DFT results

crystal  space group  system  theory  remark  result
CuCdAlS3  Cm, #8  -  r2SCAN+rVV10  -  magnetization M 0.00 Bohr magnetons per atom
PdAuBi  Cmcm, #63  -  DFT-r2SCAN  -  Pd-4d N(EF) per eV per Pd atom 0.18; Au-5d N(EF) per eV per Au atom 0.060; Bi-6s N(EF) per eV per Bi atom 0.042; Bi-6p N(EF) per eV per Bi atom 0.43
CrVO2(OH)2  C2/m, #12  -  r2SCAN+rVV10  -  calculated band gap 0.81 eV
C11H8Cl2N2OS  P-1, #2  -  r2SCAN+rVV10  -  electron band mass 8.10 m₀
Li4Sr2PbGe  Pmm2, #25  -  DFT-r2SCAN  -  calculated band gap with SOC 0.00 eV
C6H9NO4  P212121, #19  -  r2SCAN+rVV10  -  electron DOS effective mass 5.6 m₀; CB effective density of states at 300 K 3.3e+20 per cm³; CB1–CB2 separation 0.00 eV; effective mass of a hole (m*h) 4.9 m₀; DOS effective mass m*_DOS (holes) 6.0 m₀; effective DOS Nv (T = 300 K) 3.7e+20 per cm³
Zr2AgGa2  C2/m, #12  -  DFT-r2SCAN  -  calculated band gap 0.00 eV
W2Co3Ir3  Pm, #6  -  DFT-r2SCAN  metallic, and in good metals electrons carry most of the heat  Pugh's ratio B/G 1.93; vl 5.31 km s⁻¹; transverse wave speed cT 2.94 km s⁻¹; average sound speed v_avg 3.27 km s⁻¹; TD 412 K; κ_min 1.1 W/mK
NaAc3Mn2O9  P-3m1, #164  -  DFT-HSE06  -  maximum absolute local magnetic moment on Mn (atomic-sphere integration) 2.54 Bohr magnetons
Ca5Ga2N4  Cmce, #64  600 K  DFT-r2SCAN  -  phonon frequency at 50% of cumulative κ_lat (grain size 100 nm) 73 cm⁻¹; phonon frequency at 90% of cumulative κ_lat (grain size 100 nm) 231 cm⁻¹
Al2TiS4  P-3m1, #164  -  r2SCAN+rVV10  the magnetic order is undecided  magnetization M 0.00 Bohr magnetons per atom
TlInO2(OH)2  P21/c, #14  -  HSE06+D3  -  formation energy from the elements -1.16 eV per atom